According to r²SCAN+rVV10, As4 La5 Se1 (C2/m) has an energy above the convex hull of 1 meV/atom, a cohesion energy of 5.58 eV/atom, a D(EF) of 0.24 per eV per atom, a bare electronic specific heat coefficient γ of 5.6 mJ/(mol K²) and a mass per unit volume of 6.11 g/cc.

At the PBEsol+DMFT level, Au2 Nb1 (P6/mmm) (pressurized to 4 GPa) shows a γ of 2.310 mJ/(mol K²).

At the DFT-r2SCAN level, Mn1 Se6 Ti3 (R-3) shows an energy above the convex hull of 1 meV/atom, a cohesion energy of 4.51 eV/atom, a D(EF) of 0.44 per eV per atom, a bare electronic specific heat coefficient γ of 10.4 mJ/(mol K²) and a mass per unit volume of 5.28 g/cc.

According to DFT-r2SCAN, Ga1 Pd6 Zr1 (P4/mmm) has an energy above the convex hull of 0.0 meV/atom, a cohesion energy of 4.83 eV/atom, a D(EF) of 0.27 per eV per atom, a bare electronic specific heat coefficient γ of 5.12 mJ/(mol K²) and a mass per unit volume of 10.82 g/cc.

At the r²SCAN+U, quasi-harmonic to first order, at constant pressure, with the electrons' part, if any level, Be1 Fe1 O4 Si1 (R-3) shows a CP (r²SCAN+U, T = 300 K) of 111.3 J/(mol K).

At the PBEsol, harmonic, at constant volume level, Se1 Th1 (Fm-3m) shows a constant-volume heat capacity at 298 K (PBEsol, harmonic approximation) of 47.8 J/(mol K).

At the DFT-r2SCAN level, Ti4Au3Al2 (C2/m) shows an energy above the convex hull of 87 meV/atom, a cohesion energy of 4.46 eV/atom, a D(EF) of 0.55 per eV per atom, a bare electronic specific heat coefficient γ of 11.70 mJ/(mol K²), a mass per unit volume of 9.32 g/cc and a DFT+SOC formation energy of -0.463 eV/atom.

According to DFT-r2SCAN, Ge1 Pd1 Zr1 (Pnma) has a heat capacity Cv at 50 K of 19.5 J/(mol K), a heat capacity Cv at 100 K of 47.7 J/(mol K), a heat capacity Cv at 200 K of 66.0 J/(mol K), a heat capacity Cv at 298 K of 70.5 J/(mol K), a heat capacity Cv at 600 K of 73.8 J/(mol K) and a heat capacity Cv at 1000 K of 74.4 J/(mol K).

According to r²SCAN+rVV10, La8As3PS4 (R-3m) has an energy above the convex hull of 4 meV/atom, a cohesion energy of 5.86 eV/atom, a D(EF) of 0.38 per eV per atom, a bare electronic specific heat coefficient γ of 14.4 mJ/(mol K²) and a mass per unit volume of 5.72 g/cc.

According to PBEsol+DMFT, A15 Nb has a γ of 3.612 mJ/(mol K²). Measurements on Nb (Im-3m) find a Sommerfeld coefficient of 7.8 mJ/(mol K²) (normal state, critically selected value, low-temperature calorimetry).

At the DFT-r2SCAN level, Sr3Pt3Al2 (Pnma) shows an energy above the convex hull of 2 meV/atom, a cohesion energy of 4.66 eV/atom, a D(EF) of 0.30 per eV per atom, a bare electronic specific heat coefficient γ of 5.76 mJ/(mol K²), a mass per unit volume of 7.69 g/cc and a DFT+SOC formation energy of -0.927 eV/atom.

According to DFT-r2SCAN, Ga1 Mo2 Ti3 (Cmmm) has an energy above the convex hull of 44 meV/atom, a cohesion energy of 4.97 eV/atom, a D(EF) of 0.91 per eV per atom, a bare electronic specific heat coefficient γ of 12.84 mJ/(mol K²) and a mass per unit volume of 7.11 g/cc.

At the DFT-r2SCAN level, Au4 In1 Y1 (P4/mmm) shows an energy above the convex hull of 90 meV/atom, a cohesion energy of 3.88 eV/atom, a D(EF) of 0.37 per eV per atom, a bare electronic specific heat coefficient γ of 5.22 mJ/(mol K²), a mass per unit volume of 13.57 g/cc and a DFT+SOC formation energy of -0.510 eV/atom.

According to r²SCAN+rVV10, harmonic, Rh1 Te1 Tm1 (F-43m) (element: Te) has a r2SCAN ratio of the top to the bottom of the first phonon gap (1 if gapless) of 1, a ZPVE (r²SCAN) of 24.1 meV/atom, a harmonic vibrational entropy at 298 K from r2SCAN of 114.9 J/(mol K), an average vibrational frequency of Te (r2SCAN) of 136 1/cm, an average force constant of the Te atoms from the r2SCAN meta-GGA of 147 N/m and a single-axis r.m.s. atomic displacement √⟨u²⟩ of Te at T = 0 K (r2SCAN meta-GGA) of 0.0328 Å.

According to PBEsol+DMFT, La2 Mg2 Pd1 (I4/mmm) has a γ of 9.205 mJ/(mol K²).

According to PBEsol+DMFT, Ag2 Cu4 Ni1 (R3m) has a γ of 11.235 mJ/(mol K²).

At the DFT-r2SCAN level, HfTaC2 (R-3m) shows an energy above the convex hull of 0.0 meV/atom, a cohesion energy of 8.32 eV/atom, a D(EF) of 0.27 per eV per atom, a bare electronic specific heat coefficient γ of 2.56 mJ/(mol K²), a mass per unit volume of 13.58 g/cc and a DFT+SOC formation energy of -0.927 eV/atom. Experiment gives Ta0.5Hf0.5C (alloy, rock salt, Fm-3m) a density of 13.6 g/cm³ (X-ray diffraction).

According to DFT-r2SCAN, Au1 Si1 (Cmcm) has an energy above the convex hull of 1 meV/atom, a cohesion energy of 4.06 eV/atom, a D(EF) of 0.04 per eV per atom, a bare electronic specific heat coefficient γ of 0.18 mJ/(mol K²), a mass per unit volume of 8.49 g/cc and a DFT+SOC formation energy of -0.031 eV/atom.

At the DFT-r2SCAN level, BaAgZn2 (Cmcm) shows an energy above the convex hull of 74 meV/atom, a cohesion energy of 2.16 eV/atom, a D(EF) of 0.50 per eV per atom, a bare electronic specific heat coefficient γ of 4.68 mJ/(mol K²) and a mass per unit volume of 6.22 g/cc.

According to r²SCAN, harmonic, at constant volume, Rb2WO4 (C2/m) has a Cv (r2SCAN, harmonic, T = 298 K) of 141.4 J/(mol K).

According to PBEsol+DMFT, LaRhNiP2 (P4/nmm) has a γ of 4.240 mJ/(mol K²).

According to DFT-r2SCAN, Sr2Mg6RhIr (Fm-3m) has an energy above the convex hull of 36 meV/atom, a cohesion energy of 2.90 eV/atom, a D(EF) of 0.46 per eV per atom, a bare electronic specific heat coefficient γ of 10.8 mJ/(mol K²), a mass per unit volume of 3.97 g/cc and a DFT+SOC formation energy of -0.250 eV/atom.

According to PBEsol+DMFT, Ba1 Co1 P2 V1 (I-4m2) (with the lattice vectors of SrVCoP₂) has a γ of 17.935 mJ/(mol K²).

According to DFT-r2SCAN, Au3 Ca2 Cu1 Sn4 (P-4m2) has an energy above the convex hull of 65 meV/atom, a cohesion energy of 3.59 eV/atom, a D(EF) of 0.35 per eV per atom, a bare electronic specific heat coefficient γ of 8.4 mJ/(mol K²), a mass per unit volume of 8.55 g/cc and a DFT+SOC formation energy of -0.460 eV/atom.